Task: estimate the DFT-r2SCAN result for LaAgSi (space group Immm).
Answer: per-atom electron population of the occupied Si(3p) states 3.1 and occupied Si 3p band center relative to the Fermi level -2.45 eV

Q: What does DFT-r2SCAN give for tetragonal SrMgF<sub>4</sub> (space group I4<sub>1</sub>/a)?
A: The per-atom electron population of the occupied F(2p) states is 5.8 and the occupied F 2p band center relative to the valence band maximum is -0.97 eV.

Q: What does r2SCAN+rVV10 give for monoclinic PtUSe<sub>4</sub> (space group P2/m)?
A: The per-atom electron population of the occupied Pt(5d) states is 8.5, the occupied Pt 5d band center relative to the Fermi level is -4.35 eV, the per-atom electron population of the occupied U(6d) states is 2.6, the per-atom electron population of the occupied U(5f) states is 2.9, the occupied U 5f band center relative to the Fermi level is -1.09 eV and the per-atom electron population of the occupied Se(4p) states is 4.2.

Q: What does DFT-r2SCAN give for tetragonal Ta<sub>5</sub>GaSi<sub>2</sub> (space group I4/mcm)?
A: The per-atom electron population of the occupied Ta(5d) states is 4.1, the occupied Ta 5d band center relative to the Fermi level is -2.61 eV, the per-atom electron population of the occupied Ga(4s) states is 1.1, the occupied Ga 4s band center relative to the Fermi level is -7.58 eV, the per-atom electron population of the occupied Ga(4p) states is 2.5 and the occupied Ga 4p band center relative to the Fermi level is -3.18 eV.

Task: estimate the DFT-r2SCAN result for rhombohedral AgBi<sub>2</sub>SbO<sub>6</sub> (space group R3).
Answer: per-atom electron population of the occupied Sb(5s) states 0.7, occupied Sb 5s band center relative to the valence band maximum -8.27 eV, per-atom electron population of the occupied Sb(5p) states 1.1, occupied Sb 5p band center relative to the valence band maximum -5.06 eV, per-atom electron population of the occupied O(2p) states 5.0 and occupied O 2p band center relative to the valence band maximum -3.03 eV

Task: estimate the r2SCAN+rVV10 result for Ba7Bi2SbO2 (space group I4/mmm).
Answer: per-atom electron population of the occupied Sb(5s) states 1.8, occupied Sb 5s band center relative to the Fermi level -9.45 eV, per-atom electron population of the occupied Sb(5p) states 4.8, occupied Sb 5p band center relative to the Fermi level -2.73 eV, per-atom electron population of the occupied O(2p) states 5.3 and occupied O 2p band center relative to the Fermi level -4.36 eV

Q: What does r2SCAN+rVV10 give for K4CoP2S8 (space group P-1)?
A: The per-atom electron population of the occupied K(3p) states is 6.0, the occupied K 3p band center relative to the valence band maximum is -13.70 eV, the per-atom electron population of the occupied Co(3d) states is 7.7, the occupied Co 3d band center relative to the valence band maximum is -1.51 eV, the per-atom electron population of the occupied P(3p) states is 2.8 and the per-atom electron population of the occupied S(3p) states is 4.8.

Q: What does DFT-r2SCAN give for tetragonal PuPd<sub>2</sub>GeSi (space group I4mm)?
A: The per-atom electron population of the occupied Pu(6d) states is 2.4, the occupied Pu 6d band center relative to the Fermi level is -3.18 eV, the per-atom electron population of the occupied Pu(5f) states is 5.3, the occupied Pu 5f band center relative to the Fermi level is -1.09 eV, the per-atom electron population of the occupied Pd(4d) states is 9.2 and the occupied Pd 4d band center relative to the Fermi level is -3.64 eV.

Q: What does DFT-r2SCAN give for tetragonal Cu<sub>2</sub>AuGa (space group P4/mmm)?
A: The per-atom electron population of the occupied Cu(3d) states is 9.8, the occupied Cu 3d band center relative to the Fermi level is -3.13 eV, the per-atom electron population of the occupied Au(5d) states is 9.6, the occupied Au 5d band center relative to the Fermi level is -5.54 eV, the per-atom electron population of the occupied Ga(4s) states is 1.4 and the occupied Ga 4s band center relative to the Fermi level is -7.11 eV.

Task: estimate the DFT-r2SCAN result for monoclinic Pd<sub>5</sub>Cu (space group C2/m).
Answer: per-atom electron population of the occupied Pd(4d) states 9.3, occupied Pd 4d band center relative to the Fermi level -2.59 eV, per-atom electron population of the occupied Cu(3d) states 9.8 and occupied Cu 3d band center relative to the Fermi level -1.92 eV

Q: What does r2SCAN+U give for triclinic Mn<sub>2</sub>(CO<sub>3</sub>)<sub>3</sub> (space group P1)?
A: The per-atom electron population of the occupied Mn(3d) states is 4.9, the occupied Mn 3d band center relative to the valence band maximum is -3.87 eV, the per-atom electron population of the occupied C(2p) states is 1.4, the occupied C 2p band center relative to the valence band maximum is -6.79 eV, the per-atom electron population of the occupied O(2p) states is 4.8 and the occupied O 2p band center relative to the valence band maximum is -4.14 eV.

Task: estimate the DFT-r2SCAN result for HfSb (space group P213).
Answer: per-atom electron population of the occupied Hf(5d) states 3.2, occupied Hf 5d band center relative to the Fermi level -2.39 eV, per-atom electron population of the occupied Sb(5s) states 1.5, occupied Sb 5s band center relative to the Fermi level -10.08 eV, per-atom electron population of the occupied Sb(5p) states 3.5 and occupied Sb 5p band center relative to the Fermi level -3.61 eV

Q: What does DFT-r2SCAN give for tetragonal AuPb<sub>2</sub> (space group I4/mcm)?
A: The per-atom electron population of the occupied Au(5d) states is 9.7, the occupied Au 5d band center relative to the Fermi level is -4.54 eV, the per-atom electron population of the occupied Pb(6s) states is 1.8, the occupied Pb 6s band center relative to the Fermi level is -8.17 eV, the per-atom electron population of the occupied Pb(6p) states is 2.3 and the occupied Pb 6p band center relative to the Fermi level is -2.96 eV.

Q: What does r2SCAN+rVV10 give for rhombohedral Rb<sub>4</sub>Ac<sub>3</sub>NpTe<sub>8</sub> (space group R-3m)?
A: The per-atom electron population of the occupied Np(5f) states is 4.2, the occupied Np 5f band center relative to the valence band maximum is -0.52 eV, the per-atom electron population of the occupied Te(5s) states is 1.7, the occupied Te 5s band center relative to the valence band maximum is -10.04 eV, the per-atom electron population of the occupied Te(5p) states is 4.7 and the occupied Te 5p band center relative to the valence band maximum is -1.70 eV.

Q: What does DFT-r2SCAN give for CuGaSnS4 (space group I-4)?
A: The per-atom electron population of the occupied Cu(3d) states is 9.7, the occupied Cu 3d band center relative to the valence band maximum is -1.30 eV, the per-atom electron population of the occupied Ga(4s) states is 1.0, the occupied Ga 4s band center relative to the valence band maximum is -8.25 eV, the per-atom electron population of the occupied Ga(4p) states is 1.7 and the per-atom electron population of the occupied Sn(5s) states is 1.2.

Task: estimate the DFT-r2SCAN result for La2Cu4Ga3Al (space group P-4m2).
Answer: per-atom electron population of the occupied La(5d) states 2.2, occupied La 5d band center relative to the Fermi level -2.26 eV, per-atom electron population of the occupied La(4f) states 0.2, occupied La 4f band center relative to the Fermi level -1.70 eV, per-atom electron population of the occupied Cu(3d) states 9.7 and occupied Cu 3d band center relative to the Fermi level -3.23 eV